Computed values

DFT-r2SCAN run on theta-aluminum(III) oxide (space group C2/m, monoclinic), Si_Al–Si_Al finished: metastable (2+/+) defect level above the top of the valence band = 4.83 eV, metastable (+/0) defect level above the top of the valence band = 4.05 eV, metastable (−/2−) defect level above the top of the valence band = 5.00 eV
DFT-r2SCAN run on bixbyite In2O3 (space group Ia-3), C on O's site next to Zr on In's site finished: metastable (4+/3+) defect level above the top of the valence band = 1.07 eV, metastable (+/0) defect level above the top of the valence band = 1.54 eV
DFT-HSE06 run on anatase titanium(IV) oxide (space group I4₁/amd, tetragonal), N_O–N_O (remark: N_O–N_O(+8) has rearranged away from the named sites; N_O–N_O(+8) may not be converged; a level of N_O–N_O may be missing) finished: metastable (8+/7+) defect level above the top of the valence band = 1.23 eV, metastable (8+/7+) defect level below the bottom of the conduction band = 2.41 eV
DFT-r2SCAN run on baddeleyite (zirconium(IV) oxide), Hf_Zr–Oᵢ finished: metastable (2+/+) defect level above the top of the valence band = 0.16 eV, metastable (+/0) defect level above the top of the valence band = 0.34 eV, metastable (0/−) defect level above the top of the valence band = 1.97 eV, metastable (−/2−) defect level above the top of the valence band = 1.32 eV
DFT-r2SCAN run on cubic Y2O3 (space group Ia-3), Ge on Y's site next to a vacancy of Y finished: metastable (−/2−) defect level above the top of the valence band = 0.80 eV, metastable (2−/3−) defect level above the top of the valence band = 4.01 eV
DFT-r2SCAN run on α-quartz SiO2 (space group P3221), C on Si's site next to a vacancy of O (remark: C_Si–v_O(+2) may not be converged) finished: metastable (2+/+) defect level above the top of the valence band = 3.31 eV
DFT-r2SCAN run on HfZrO4 (space group Pc), Al on Zr's site next to Mg on Hf's site, an ordered alloy (remark: the host may rearrange around Al_Zr–Mg_Hf(-1); Al_Zr–Mg_Hf can rearrange into a lower defect) finished: metastable (−/2−) defect level above the top of the valence band = 0.63 eV
PBE0 run on wurtzite zinc monoxide, Na_Zn–V_Zn (remark: the host may rearrange around Na_Zn–v_Zn(0)) finished: metastable (0/−) defect level above the top of the valence band = 1.60 eV
DFT-r2SCAN run on wurtzite beryllium monoxide, B_Be–V_O (remark: B_Be–v_O can rearrange into a lower defect) finished: metastable (3+/2+) defect level above the top of the valence band = 2.52 eV, metastable (2+/+) defect level above the top of the valence band = 2.51 eV, metastable (+/0) defect level above the top of the valence band = 5.93 eV, metastable (0/−) defect level above the top of the valence band = 5.91 eV, metastable (−/2−) defect level above the top of the valence band = 7.62 eV
DFT-HSE06 run on monoclinic hafnium(IV) oxide (space group P2₁/c, monoclinic), S_O–W_Hf (remark: some electrons of S_O–W_Hf(-3) may be the host's own; a level of S_O–W_Hf may be missing) finished: metastable (2−/3−) defect level above the top of the valence band = 5.31 eV, metastable (2−/3−) defect level below the bottom of the conduction band = 0.38 eV
DFT-HSE06 run on 4H-SiC (space group P63mc), B on C's site next to a vacancy of Si (remark: B_C–v_Si can rearrange into a lower defect) finished: metastable (3+/2+) defect level above the top of the valence band = 0.64 eV, metastable (3+/2+) defect level below the bottom of the conduction band = 2.50 eV, metastable (2+/+) defect level above the top of the valence band = 0.08 eV, metastable (2+/+) defect level below the bottom of the conduction band = 3.06 eV
DFT-HSE06 run on CuAu-I ordered InGaAs2 (space group P-4m2), vacancy of As next to a vacancy of Ga, an ordered alloy finished: metastable (0/−) defect level above the top of the valence band = 0.54 eV, metastable (0/−) defect level below the bottom of the conduction band = 0.09 eV, metastable (−/2−) defect level above the top of the valence band = 0.36 eV, metastable (−/2−) defect level below the bottom of the conduction band = 0.26 eV
DFT-HSE06 run on wurtzite GaN (space group P63mc), C on N's site next to Ca on Ga's site (remark: C_N–Ca_Ga(+4) may not be converged) finished: metastable (4+/3+) defect level above the top of the valence band = 0.84 eV, metastable (4+/3+) defect level below the bottom of the conduction band = 2.36 eV
DFT-HSE06 run on magnesium monoxide (space group Fm3̄m, cubic), Ga_Mg–Ga_Mg finished: metastable (−/2−) defect level above the top of the valence band = 5.77 eV, metastable (−/2−) defect level below the bottom of the conduction band = 0.77 eV
DFT-HSE06 run on zinc-blende GaP (space group F-43m), O on P's site next to Te on P's site (remark: the host may rearrange around O_P–Te_P(0)) finished: metastable (+/0) defect level above the top of the valence band = 0.55 eV, metastable (+/0) defect level below the bottom of the conduction band = 1.69 eV
DFT-r2SCAN run on InGaZnO4 (space group P2/m), Sn on Ga's site next to a vacancy of In, an ordered alloy (remark: the host may rearrange around Sn_Ga–v_In(+1); Sn_Ga–v_In(0) can rearrange into a lower defect; Sn_Ga–v_In can rearrange into a lower defect) finished: metastable (+/0) defect level above the top of the valence band = -0.21 eV
DFT-r2SCAN run on zinc-blende GeSi (space group F4̄3m, cubic), Sn_Ge–Fᵢ, ordered mixed crystal (remark: Sn_Ge–F_i(0) may not be converged) finished: metastable (+/0) defect level above the top of the valence band = 0.30 eV, metastable (0/−) defect level above the top of the valence band = 0.03 eV
DFT-r2SCAN run on hexagonal lanthanum sesquioxide (space group P3̄m1, trigonal), Ge_La–V_La (remark: the host may rearrange around Ge_La–v_La(0); Ge_La–v_La can rearrange into a lower defect) finished: metastable (0/−) defect level above the top of the valence band = 0.70 eV
DFT-r2SCAN run on β-trisilicon tetranitride, O_N (remark: the host may rearrange around O_N(-1)) finished: metastable (0/−) defect level above the top of the valence band = 3.21 eV
DFT-r2SCAN run on alpha-quartz germanium(IV) oxide (space group P3₁21, trigonal), F_O–F_O finished: metastable (2+/+) defect level above the top of the valence band = 2.76 eV, metastable (+/0) defect level above the top of the valence band = 1.68 eV, metastable (−/2−) defect level above the top of the valence band = 4.04 eV